When hexagonal Ba5Nb3O13 (P6_3/m) is calculated with r²SCAN, the unit cell volume is 809.8 Å³ and the number of formula units Z is 2.